Computed values

| formula | space group | functional | bulk modulus [GPa] |
|---|---|---|---|
| MnCuAu2 | P4/mmm | r²SCAN | 138 |